Calculated properties

DFT-HSE06 run on Cs2 Ge2 Hg3 S8 (#2), neutral Ge vacancy, cell size N_atoms = 30 finished: calculated widest gap near the Fermi level = 2.400 eV, calculated gap between filled and empty levels = 2.400 eV
DFT-PBEsol run on Ag2 K2 S4 Zr1 (#5), neutral Zr vacancy, cell size N_atoms = 36 (remark: doubtful: the moment doesn't fit the electron count, so bands are partly filled on this k-mesh) finished: calculated widest gap near the Fermi level = 1.451 eV, calculated gap between filled and empty levels = 0.000 eV